{"formula": "orthorhombic HfZrN2", "sg": "Pmmn, #59", "xc": "DFT-PBEsol", "lowest optical phonon at the zone centre (negative if imaginary) [cm⁻¹]": 121.5, "mean linear thermal expansion coefficient at 300 K [10⁻⁶/K]": 6.068, "mean Grüneisen parameter at 300 K": 1.790, "heat capacity at constant pressure at 300 K [J/(mol K)]": 79.92, "entropy at 298.15 K [J/(mol K)]": 81.80}
{"formula": "tetragonal Al4P2AsSb", "sg": "I-4, #82", "xc": "DFT-PBEsol", "lowest optical phonon at the zone centre (negative if imaginary) [cm⁻¹]": 90.23, "mean linear thermal expansion coefficient at 300 K [10⁻⁶/K]": 3.064, "mean Grüneisen parameter at 300 K": 0.432, "heat capacity at constant pressure at 300 K [J/(mol K)]": 173.12, "entropy at 298.15 K [J/(mol K)]": 206.88}
{"formula": "orthorhombic MoRuNb2", "sg": "Pmmm, #47", "xc": "DFT (r2SCAN)", "lowest optical phonon at the zone centre (negative if imaginary) [cm⁻¹]": 106.5, "mean linear thermal expansion coefficient at 300 K [10⁻⁶/K]": 6.360, "mean Grüneisen parameter at 300 K": 1.828, "heat capacity at constant pressure at 300 K [J/(mol K)]": 96.68, "entropy at 298.15 K [J/(mol K)]": 125.24}
{"formula": "CaPdBi", "sg": "F-43m", "xc": "DFT-PBEsol", "lowest optical phonon at the zone centre (negative if imaginary) [cm⁻¹]": 102.0, "mean linear thermal expansion coefficient at 300 K [10⁻⁶/K]": 15.77, "mean Grüneisen parameter at 300 K": 1.883, "heat capacity at constant pressure at 300 K [J/(mol K)]": 75.96, "entropy at 298.15 K [J/(mol K)]": 129.60}